At the HSE06 level, BaHfAsPO<sub>8</sub> (space group Cm, #8) (+2.4% biaxial strain parallel to (100)) shows a longest P–neighbour distance in the first coordination sphere of 1.553 Å and an out-of-plane strain ε<sub>⊥</sub> for the (100) orientation of -1.680 %.